{"compound": "Al5C3N(0001) on a BP(111)B substrate", "method": "r2SCAN+rVV10 with HSE06 band edges", "VBM of Al5C3N relative to BP [eV]": -1.32, "CBM of Al5C3N relative to BP [eV]": -0.97}